First-principles data

| Formula | Symmetry | Case | Method | Result | lab value |
|---|---|---|---|---|---|
| Mo₂N | R3̄m | - | SOGGA | theoretical band gap 0.00 eV | Mo2N (phase not stated): band gap 0 eV (a metal, no gap) |
| La₅CoSb₂ | Pbam | 121Sb Mössbauer spectrum | r²SCAN+rVV10 | isomer shift against InSb (Sb) 1.43 mm/s; quadrupole coupling (Sb) -1.52 mm/s; field gradient Vzz (Sb) 3.48 ×10²¹ V/m²; field gradient's asymmetry (Sb) 0.73 | - |